Simulation summary

[r²SCAN+rVV10] monoclinic indium(II) selenide (C2/m, #12): unit cell volume (Z = 24) = 1603 Å³
[PBE] rock-salt tin(II) selenide (Fm-3m, #225): unit-cell volume (Z = 4) = 222.3 Å³
[PBEsol] tetragonal Cd2SeTe (P4/mmm, #123): unit-cell volume = 99.34 Å³, number of formula units Z = 1, volume per atom = 24.83 Å³
[r²SCAN] monoclinic potassium gold bromide KAuBr3 (C2/m, #12): volume of the unit cell (Z = 4) = 659.0 Å³, volume per atom = 32.95 Å³
[PBEsol] tetragonal intermetallic Nb4Co3Ir (I4/mmm, #139): unit cell volume (16 atoms) = 227.0 Å³
[PET-OMat-S (machine-learned potential)] tetragonal CaPb4Te4Se (I4/m, #87): unit cell volume = 677.7 Å³, number of atoms in the cell = 20
[PET-OMAD-S (machine-learned potential)] Zn2SnPbAs2Sb2 (Ama2): volume of the unit cell (32 atoms) = 911.0 Å³, volume per atom = 28.47 Å³
[PET-OMAD-S (machine-learned potential)] rhombohedral intermetallic BaPtZnIn (R3m, #160): unit cell volume (hexagonal axes) = 308.9 Å³, number of atoms in the cell = 12